Computed values

When Ca8 Mn15 Sb16 Sn1 [No. 8] is calculated with r2SCAN+rVV10, the total magnetic moment is 5.00 μB per formula unit.
We ran r2SCAN on In1 O2 Tl1 [No. 122] and found that its magnetic moment per formula unit is 0.00 μB.
We ran r2SCAN on Al2 Fe3 Si4 [No. 63] and found that its net magnetic moment is 0.00 μB per formula unit.
We ran r2SCAN+U+rVV10 on albertiniite (FeSO₃·3H₂O) and found that its magnetic moment is 0.00 μB/formula unit.
We ran r2SCAN+U on Ba2 Mn1 O6 Ti1 [No. 225] and found that its total magnetic moment per formula unit is 0.00 μB.
We ran SCAN on Ge3 Ru2 [No. 139] (remark: doubtful: the run may have ended in a false, metastable or unconverged electronic or spin state) and found that its total magnetic moment is 0.00 μB/formula unit.
When Ir1 Sn1 Yb1 [No. 189] is calculated with r2SCAN, the net moment is 0.00 μB/formula unit.
When Be2 Co1 Si3 [No. 108] is calculated with r2SCAN, the magnetic moment is 0.00 μB per formula unit.
We ran PBEsol on Fe2Co3PtNi2 [Pmmm] (remark: another spin order may be lower) and found that its total magnetic moment per formula unit is 11.93 μB.
When Au7 C1 Sn2 [No. 131] is calculated with r2SCAN, the magnetic moment per formula unit is 0.00 μB.
When Ca2 Cu1 O6 Os1 [No. 2] is calculated with r2SCAN+U (remark: the magnetic order is undecided), the net magnetic moment is 1.0 μB/formula unit.
When Cu3Au-type VPt₃ is calculated with PBE, the magnetic moment is 1.26 μB per formula unit.
We ran r2SCAN on Al4 Co6 Ta1 Ti1 [No. 25] (remark: another spin order may be lower) and found that its magnetic moment per formula unit is 3.34 μB.
When F7 Ni1 Sb1 Sn1 [No. 63] is calculated with PBE+U (remark: another spin order may be lower), the net moment per formula unit is 1.88 μB.
When Cl1 Sc1 Te1 [No. 59] is calculated with PBE, the total magnetic moment is 0.00 μB per formula unit.
We ran r2SCAN on CaPuF6 [Amm2] (remark: the magnetic order is undecided) and found that its net magnetic moment is 4.0 μB per formula unit.
We ran r2SCAN+rVV10 on Al2 I1 Li1 Se3 [No. 8] and found that its total spin moment per formula unit is 0.00 μB.
When In1 V2 Zn5 [No. 21] is calculated with WC (remark: another spin order may be lower), the magnetic moment is 4.99 μB/formula unit.
We ran r2SCAN on Mg1 Rh1 Tl1 [No. 51] and found that its net magnetic moment is 0.00 μB/formula unit.
We ran r2SCAN on Fe10 Mo2 Sm1 [No. 71] (remark: 4f moments left out) and found that its magnetic moment is 23.25 μB per formula unit.
We ran r2SCAN on Al15 Nb2 Ta1 Zr2 [No. 139] and found that its magnetic moment is 0.00 μB per formula unit.
We ran HSE06 on BiCu2BS4 [I-4] and found that its total spin moment is 0.00 μB per formula unit.
When Al2 O3 [No. 148] is calculated with r2SCAN, the total magnetic moment per formula unit is 0.00 μB.
We ran PBEsol on Cr1 K3 Mo2 O6 [No. 12] (remark: not the ground state) and found that its magnetic moment is 3.00 μB/formula unit.